DFT results

crystal	space group	theory	unit-cell volume (Z = 1) [Å³]
La2Lu2Hf3O12 (lanthanum lutetium hafnium oxide)	P-1	DFT (PBE)	266.4